As measured, Br (solid) is found to have a heat of fusion of 0.0548 eV/atom.

As measured, Br (solid) is found to have a heat of fusion of 0.054 eV/atom.